Calculated properties

When triclinic CuWO4 (P-1) is calculated with r2SCAN+U with the gap of HSE06, with independent particles, the film's extinction coefficient k at 193 nm is 1.50 and the film's refractive index n at 193 nm is 2.50.

When ordered HgSe0.5S0.5 (P-4m2, no. 115) is calculated with r2SCAN, with independent particles, the film's extinction coefficient k at 193 nm is 1.23 and the film's refractive index n at 193 nm is 1.89.

When CsHg2Tl9 (I41/amd) is calculated with r2SCAN, with independent particles, the film's extinction coefficient k at 193 nm is 1.44, the film's refractive index n at 193 nm is 0.63 and the thickness for an optical density of 3 at 193 nm is 81 nm.

When SbScSe (P4/nmm, no. 129) is calculated with r2SCAN+rVV10, with independent particles, the film's extinction coefficient k at 193 nm is 1.96 and the film's refractive index n at 193 nm is 1.39.

We ran r2SCAN, with independent particles on Sc3HfO (P4/mmm) and found that its film's extinction coefficient k at 193 nm is 1.53 and its film's refractive index n at 193 nm is 1.15.

We ran r2SCAN with the gap of HSE06, with independent particles on Br6Cd2Zn (P-31m, no. 162) and found that its film's extinction coefficient k at 193 nm is 1.02 and its film's refractive index n at 193 nm is 2.53.

We ran r2SCAN with the gap of HSE06, with independent particles on Ho6OsO12 (R-3) and found that its film's extinction coefficient k at 193 nm is 0.13 and its film's refractive index n at 193 nm is 2.16.